Calculations on n-type carriers in rhombohedral ordered Mg0.5Cd0.5Te (R3m, No. 160) with r2SCAN+SOC yield a (S²σ/τ)_max at T = 900 K subject to abs(S) ≥ 100 μV/K of 7.4 ×10¹⁰ W/(m K² s). Calculations on rhombohedral Rb2MnU3O11 (R-3c, No. 167) with r2SCAN+U yield a VB effective density of states at 300 K of 1.7e+20 cm⁻³, a VB1–VB2 splitting in the spin channel of the VBM of 0.00 eV and an absolute VBM↑–VBM↓ separation of 0.43 eV. With r2SCAN shifted to the HSE06 gap, we obtain for rhombohedral FrIF2 (R-3m, No. 166) a real part of the refractive index at 589 nm with the electric field perpendicular to c of 1.54 and a RI at 589 nm (along c) of 1.75. With HSE06 hybrid DFT, we obtain for mullite-type BiMn2O5 an E_f of -1.6 eV per atom. With r2SCAN+U, we obtain for triclinic Ni2FeGeO6 (P1, No. 1) a 24 component of the elastic stiffness tensor in Voigt notation of 11.0 GPa, a 25 component of the elastic stiffness tensor in Voigt notation of -19.6 GPa, a 26 component of the elastic stiffness tensor in Voigt notation of -1.6 GPa, a 34 component of the elastic stiffness tensor in Voigt notation of 10.0 GPa, a 35 component of the elastic stiffness tensor in Voigt notation of -6.5 GPa and a 36 component of the elastic stiffness tensor in Voigt notation of 1.6 GPa. Calculations on orthorhombic La3RhAg (Cmcm, No. 63) with r2SCAN meta-GGA yield a B0 of 44 GPa. Calculations on tetragonal Mg2Ir5GaB2 (P4/mbm, No. 127) with r2SCAN meta-GGA yield a real dielectric function ε1(633 nm) of 4.3 and an optical dielectric constant (imaginary part, 633 nm) of 15. With HSE06+D3(BJ), we obtain for monoclinic W3S5Te (Cm, No. 8) a theoretical minimum direct band gap of 1.652 eV. Calculations on orthorhombic Rb2CrO3 (Cmce, No. 64) with r2SCAN meta-GGA yield a magnetic moment per atom of 0.0 Bohr magnetons per atom. With r2SCAN meta-GGA, we obtain for hexagonal La4MgSi3O13 (P63, No. 173) an EFG Vzz (Mg) of -1.05 ×10²¹ V/m², a η of the EFG at Mg of 0.00, a Mg quadrupolar coupling magnitude of 5.04 MHz, a highest ν_NQR(Mg) of 1.51 MHz, an EFG Vzz (Si) of -1.51 ×10²¹ V/m² and a η of the EFG at Si of 0.98. Calculations on HfV2O6 (C2/m) with r2SCAN+U yield a Hf rms displacement from equilibrium along a, ⟨u_a²⟩^(1/2), at 298 K of 0.076 Å, a root-mean-square displacement of hafnium atoms along b at 298 K of 0.064 Å, a 298 K rms displacement ⟨u_c²⟩^(1/2) of hafnium atoms of 0.083 Å, a V rms displacement from equilibrium along a, ⟨u_a²⟩^(1/2), at 298 K of 0.076 Å, a root-mean-square displacement of vanadium atoms along b at 298 K of 0.061 Å and a 298 K rms displacement ⟨u_c²⟩^(1/2) of vanadium atoms of 0.063 Å. When URuSn (P-62m) is measured, a = 7.369, c = 3.961 Å (Fe2P type, X-ray diffraction). With GGA-PBEsol, we obtain for hexagonal URuSn (P-62m, No. 189) an a-axis length of 7.225 Å, a cell length c of 3.957 Å, a theoretical density of 12.75 g cm⁻³, a mean nearest-neighbour distance of 2.788 Å and a mean bond length at the Ru site for 9-fold coordination of 2.848 Å. Calculations on a complex of hydrogen in an interstitial position and a vacancy on the scandium sublattice (H_i–V_Sc) in C-type scandium oxide with HSE06 hybrid DFT (remark: shallow levels aren't counted) yield a lowest stable net charge of -4 e. With r2SCAN meta-GGA, we obtain for antimony-121 Mössbauer spectra of tetragonal TbPdSb2 (P4/nmm, No. 129) a mean isomer shift δ with respect to InSb of -0.21 mm/s. With HSE06+D3(BJ), we obtain for rhombohedral Y3B2 (R-3m, No. 166) (keeping the Y3C2 lattice) a wavenumber of the lowest-lying optical phonon at the Brillouin zone centre (negative if imaginary) of 50.54 cm-1. With r2SCAN shifted to the HSE06 gap, we obtain for monoclinic CuPtWO6 (Pc, No. 7) a long-wavelength refractive index of 2.71, a high-frequency relative permittivity of 7.36, an optical constant n at 589 nm of 3.01, a birefringence in the long-wavelength limit of 0.207, a double refraction for 589 nm light of 0.323 and a threshold energy for direct absorption of 1 per micrometer of 2.34 eV.